Calculated properties

DFT (PBEsol) gives hexagonal Mo₃Rh₂Pt [P6̄m2, no. 187] (remark: without LO-TO splitting) a top optical phonon of 213 cm-1.
r2SCAN+rVV10 predicts that triclinic BOS [P1, no. 1] (remark: without LO-TO splitting) has a top optical phonon of 1356 cm-1.
PET-OMat-S (machine-learned potential) predicts that triclinic BaCu₂GeS₃Se [P1, no. 1] (-2% biaxial strain in the (100) plane) (remark: doubtful: the cells may differ in a second way, such as a distortion that only some of them made, so their differences needn't come from the stated change; without LO-TO splitting) has a top optical phonon of 361 cm-1.
r2SCAN+U predicts that monoclinic FeSbF₄ [C2/m, no. 12] (remark: has imaginary modes; without LO-TO splitting) has a top optical phonon of 504 cm-1.